At the r2SCAN+U level, LiMn$_2$Ti$_3$O$_8$ (C2/m) shows a magnetic moment of 0.00 μB/formula unit. According to r2SCAN meta-GGA, Al$_6$C$_3$N$_2$ (R-3m) has a magnetic moment of 0.00 μB/formula unit.